* Ga<sub>3</sub>NP<sub>2</sub> (I-4m2, #119): PET-OMat-S (machine-learned potential) cell volume V (12 atoms) 209.7 Å³, volume per atom 17.48 Å³
* RhNiAgAl<sub>3</sub> (Amm2, #38): DFT-PBEsol cell volume V 162.5 Å³, number of formula units Z 2